First-principles data

Within r²SCAN, a H_i center in hexagonal intermetallic SrNdThAl6 in No. 183 (remark: 4f moments left out) is found to have a binding energy of one added H atom of 0.39 eV, a volume that one added H atom takes up of -1.5 Å³ and a change of the cell's net moment with one H atom added of 0.00 μB.
Interstitial H in BaSrAl6 in Pmm2 was studied in r²SCAN, where its binding energy of one added H atom equals 0.52 eV, its volume that one added H atom takes up equals -0.9 Å³ and its change of the cell's net moment with one H atom added equals 0.00 μB.
Within r²SCAN, interstitial H in Mo12Al3Si in Pmmm is found to have a binding energy of one added H atom of -0.50 eV, a volume that one added H atom takes up of 3.0 Å³ and a change of the cell's net moment with one H atom added of 0.00 μB.
Within r²SCAN, a H_i center in cubic intermetallic Ca3Pd13 in No. 229 is found to have a binding energy of one added H atom of 0.41 eV, a volume that one added H atom takes up of 2.7 Å³ and a change of the cell's net moment with one H atom added of 0.00 μB.
Within r²SCAN, interstitial H in CaCu2 in Imma is found to have a binding energy of one added H atom of 0.19 eV, a volume that one added H atom takes up of 3.1 Å³ and a change of the cell's net moment with one H atom added of 0.00 μB.
A H_i center in bcc Fe in No. 229 was studied in r²SCAN, where its binding energy of one added H atom equals -0.10 eV, its volume that one added H atom takes up equals 1.9 Å³, its change of the cell's net moment with one H atom added equals -0.29 μB and its net moment lost on adding one H atom equals 0.29 μB.
Within r²SCAN, a H_i center in orthorhombic LuNiGaGe2 (lutetium nickel gallium germanide) in No. 65 is found to have a binding energy of one added H atom of -0.29 eV, a volume that one added H atom takes up of 2.3 Å³ and a change of the cell's net moment with one H atom added of 0.00 μB.
A H_i center in rhombohedral intermetallic Sr5Al9 in No. 166 was studied in r²SCAN, where its binding energy of one added H atom equals 0.09 eV, its volume that one added H atom takes up equals 0.2 Å³ and its change of the cell's net moment with one H atom added equals 0.00 μB.
Within r²SCAN, a H_i center in rhombohedral intermetallic LaNi3 in No. 166 is found to have a binding energy of one added H atom of 0.36 eV, a volume that one added H atom takes up of 3.6 Å³ and a change of the cell's net moment with one H atom added of -0.89 μB.